Ru2MoSi6 [I4/mmm] was studied in LDA, where its unit cell volume equals 232.8 Å³ and its number of formula units Z equals 2.
Within MS1, BaBi2Ca4O2 [#25] is found to have a conventional cell volume of 241.8 Å³, a number of atoms in the cell of 9 and a volume per atom of 26.86 Å³.
InTiO3 [Cmc21] was studied in r2SCAN+U, where its volume of the unit cell equals 578.0 Å³ and its number of atoms in the cell equals 40.
Rb3MnGe2O7 [C2/c] was studied in PBE+U, where its conventional cell volume equals 1008 Å³ and its number of formula units Z equals 4.
GaNb [#63] was studied in r2SCAN, where its cell volume V equals 131.8 Å³ and its number of formula units Z equals 4.
AlFeNiRu [#216] was studied in PBE, where its unit cell volume equals 203.4 Å³ and its number of atoms in the cell equals 16.
MgO2Zn [#51] was studied in rigid-ion Morse (force field), where its volume of the conventional unit cell equals 148.6 Å³, its number of atoms in the cell equals 16 and its volume per atom equals 9.287 Å³.
Within r2SCAN, N2SeTh2 [#164] is found to have a volume of the unit cell (5 atoms) of 101.7 Å³.
GeO8SiSn2 [#71] was studied in LDA, where its unit cell volume equals 243.3 Å³ and its number of atoms in the cell equals 24.
Within PBEsol, GaIn3O12Y4 [#2] is found to have a unit cell volume of 247.8 Å³, a number of atoms in the cell of 20 and a volume per atom of 12.39 Å³.
Within r2SCAN+rVV10, MgIn2Se4 (magnesium indium selenide) [#166] is found to have a conventional cell volume (hexagonal axes) of 569.9 Å³ and a number of formula units Z of 3.
AlF2HO [#62] was studied in PBE, where its volume of the conventional unit cell equals 195.8 Å³ and its number of formula units Z equals 4.
Al3Co4Ni2 [#164] was studied in r2SCAN+rVV10, where its volume of the unit cell equals 103.2 Å³, its number of formula units Z equals 1 and its volume per atom equals 11.47 Å³.
Within r2SCAN, Ba(N3)2 (barium azide) [#11] is found to have a conventional cell volume (Z = 2) of 227.5 Å³.
Within r2SCAN, CuRh2Sc3 [#123] is found to have a cell volume of 100.2 Å³ and a number of formula units Z of 1.
CGeMoSn [#115] was studied in PBEsol, where its unit-cell volume equals 149.4 Å³ and its number of formula units Z equals 2.
Hf5Rh4Zn [#123] was studied in r2SCAN, where its unit cell volume equals 173.0 Å³ and its number of formula units Z equals 1.
SnGe3SSe3 [Pm] was studied in rev-vdW-DF2, where its cell volume V equals 190.2 Å³, its number of formula units Z equals 1 and its volume per atom equals 23.78 Å³.
Within PBEsol, AlLaNY2 [#123] is found to have a unit cell volume of 113.2 Å³ and a number of atoms in the cell of 5.
Within PBEsol, indium antimonide-IV [#63] is found to have a cell volume (Z = 12) of 648.7 Å³.
GaOPSe3 [#1] was studied in r2SCAN, where its unit cell volume (Z = 1) equals 145.9 Å³ and its volume per atom equals 24.31 Å³.
Within PBEsol, Al4GaInO12Sc2 [#1] is found to have a volume of the conventional unit cell of 221.8 Å³ and a number of atoms in the cell of 20.
Within r2SCAN, GaLaZn [#62] is found to have a volume of the conventional unit cell (Z = 4) of 270.0 Å³ and a volume per atom of 22.50 Å³.
Within r2SCAN, FeZn3Zr2 [#194] (remark: doubtful) is found to have a volume of the conventional unit cell of 195.3 Å³, a number of atoms in the cell of 12 and a volume per atom of 16.27 Å³.